[r2SCAN meta-GGA] rhombohedral MnNi4Al2Si [R-3m, #166]: total magnetic moment = 0.00 μB per formula unit
[r2SCAN meta-GGA] rhombohedral Ba3SiO [R-3c, #167]: total magnetic moment = 0.00 μB per formula unit
[r2SCAN meta-GGA] monoclinic Gd2O3 [C2/m, #12]: total magnetic moment = 0.00 μB per formula unit
[r²SCAN+rVV10] monoclinic LaSe2 [P2_1/c, #14]: total magnetic moment = 0.00 μB per formula unit
[r2SCAN meta-GGA] monoclinic CsBa2PuO6 [P2_1/c, #14]: total magnetic moment = 1.0 μB per formula unit
[r2SCAN meta-GGA] orthorhombic YAgSe2 [Pnma, #62]: total magnetic moment = 0.00 μB per formula unit
[r²SCAN+rVV10] trigonal TaBSe3 [P3m1, #156]: total magnetic moment = 0.00 μB per formula unit
[r2SCAN meta-GGA] cinnabar-type HgO: total magnetic moment = 0.00 μB per formula unit